Compound; Symmetry; Functional; Plasma frequency [eV]; Rms Fermi velocity [×10⁵ m/s]; Resistivity times mean free path [×10⁻¹⁶ Ω m²]; Lowest plasma frequency [eV]; Highest plasma frequency [eV]; Resistivity times mean free path along best axis [×10⁻¹⁶ Ω m²]
BaU4O10; I4/mmm; r²SCAN+U; 0.97; 1.59; 87.4; 0.11; 1.18; 58.5
NiCuS2; #36; r2SCAN meta-GGA; 0.45; 1.21; 317; 0.27; 0.58; 203